Q: What does r2SCAN+rVV10 give for C₃H₇NO (P-1)?
A: The energy above the ground-state hull is 136 meV/atom, the cohesive energy per atom is 4.24 eV atom⁻¹ and the density is 1.28 g/cm^3.

Task: estimate the r2SCAN+U result for Cr(Se₂O₅)(HSeO₃) (Pnma).
Answer: energy above the ground-state hull 8 meV/atom and density 3.66 g/cm^3

Task: estimate the r2SCAN+rVV10 result for Ba₄Bi₆Se₁₃ (P2₁/m).
Answer: energy above the ground-state hull 0.0 meV/atom, cohesive energy per atom 3.74 eV atom⁻¹, density 6.64 g/cm^3 and formation energy with SOC -1.088 eV atom⁻¹

Q: What does r2SCAN+rVV10 give for Fr₄P₂S₆ (C2/m)?
A: The energy above the ground-state hull is 44 meV/atom, the density is 4.23 g/cm^3 and the formation energy with SOC is -1.046 eV atom⁻¹.

Task: estimate the r2SCAN+U result for BaCaCrF₇ (P2₁/c).
Answer: energy above the ground-state hull 32 meV/atom and density 4.25 g/cm^3

Task: estimate the r2SCAN+rVV10 result for BaSrAs (P3m1).
Answer: energy above the ground-state hull 104 meV/atom, cohesive energy per atom 3.46 eV atom⁻¹ and density 3.42 g/cm^3

Q: What does r2SCAN+rVV10 give for CuAmCl₆ (C2/m)?
A: The energy above the ground-state hull is 74 meV/atom, the cohesive energy per atom is 3.28 eV atom⁻¹, the density is 4.27 g/cm^3 and the formation energy with SOC is -1.491 eV atom⁻¹.

Task: estimate the r2SCAN+U+rVV10 result for KMgMnCl₆ (C2/c).
Answer: energy above the ground-state hull 35 meV/atom and density 2.33 g/cm^3

Task: estimate the r2SCAN+rVV10 result for PdH₂Br₆ (C2/c).
Answer: energy above the ground-state hull 124 meV/atom, cohesive energy per atom 2.15 eV atom⁻¹ and density 3.94 g/cm^3

Task: estimate the r2SCAN meta-GGA result for Sr₅Zr₃F₂₂ (P2₁2₁2).
Answer: energy above the ground-state hull 0.0 meV/atom, cohesive energy per atom 5.70 eV atom⁻¹ and density 4.63 g/cm^3

Task: estimate the r2SCAN meta-GGA result for RbLi₃(NO₃)₄ (R32).
Answer: energy above the ground-state hull 46 meV/atom, cohesive energy per atom 3.93 eV atom⁻¹ and density 2.54 g/cm^3

Q: What does r2SCAN meta-GGA give for MgHgP2O7 (P-1)?
A: The energy above the ground-state hull is 0.0 meV/atom, the cohesive energy per atom is 4.86 eV atom⁻¹, the density is 5.22 g/cm^3 and the formation energy with SOC is -2.234 eV atom⁻¹.

Q: What does r2SCAN meta-GGA give for Li₂TaNbO₆ (P4mm)?
A: The energy above the ground-state hull is 91 meV/atom, the cohesive energy per atom is 6.24 eV atom⁻¹, the density is 5.13 g/cm^3 and the formation energy with SOC is -2.779 eV atom⁻¹.

Task: estimate the r2SCAN+U result for RaMnP₂O₇ (P-1).
Answer: energy above the ground-state hull 0.0 meV/atom, density 4.92 g/cm^3 and formation energy with SOC -2.775 eV atom⁻¹

Task: estimate the r2SCAN meta-GGA result for β-YPS (C2/m).
Answer: energy above the ground-state hull 0.0 meV/atom, cohesive energy per atom 6.91 eV atom⁻¹ and density 4.01 g/cm^3
Measurements on Y2Si2O7 (C2/m) find a density of 4.05 g/cm³ (keiviite, monoclinic, thortveitite group).

Task: estimate the r2SCAN+U result for trimanganese bis(orthophosphate) (P-1).
Answer: energy above the ground-state hull 17 meV/atom and density 3.74 g/cm^3
When Mn3(PO4)2 (phase not stated) is measured, the density is 3.798 g/cm³ (X-ray cell).

Task: estimate the r2SCAN+rVV10 result for C6H8N2O4S (P21/m).
Answer: energy above the ground-state hull 169 meV/atom, cohesive energy per atom 4.73 eV atom⁻¹ and density 1.64 g/cm^3

Task: estimate the r2SCAN meta-GGA result for Ba₃MgTc₂O₉ (P-3m1).
Answer: energy above the ground-state hull 0.0 meV/atom, cohesive energy per atom 5.61 eV atom⁻¹ and density 6.55 g/cm^3

Task: estimate the r2SCAN meta-GGA result for CuNpSe₂ (P2₁/c).
Answer: energy above the ground-state hull 0.0 meV/atom, cohesive energy per atom 4.62 eV atom⁻¹, density 8.55 g/cm^3 and formation energy with SOC -1.237 eV atom⁻¹

Q: What does r2SCAN+U give for Cs₂AcNp₂O₇ (P2₁)?
A: The energy above the ground-state hull is 27 meV/atom and the density is 7.75 g/cm^3.

Q: What does r2SCAN+rVV10 give for CsRb3Cl4 (Cmmm)?
A: The energy above the ground-state hull is 19 meV/atom, the cohesive energy per atom is 3.34 eV atom⁻¹ and the density is 3.00 g/cm^3.

Task: estimate the r2SCAN+rVV10 result for RbTmSnCl₆ (P312) (remark: 4f levels left out).
Answer: energy above the ground-state hull 46 meV/atom, density 3.29 g/cm^3 and formation energy with SOC -2.110 eV atom⁻¹

Task: estimate the r2SCAN+U result for La₃MoO₆ (R-3).
Answer: energy above the ground-state hull 45 meV/atom and density 6.12 g/cm^3

Task: estimate the r2SCAN+U result for YVO3 (P63cm).
Answer: energy above the ground-state hull 112 meV/atom and density 4.95 g/cm^3